Calculated properties

compound	symmetry	theory	energy offset ΔE to the next same-spin valence band [eV]
LiTl2US4	P2/m	DFT (r2SCAN)	0.03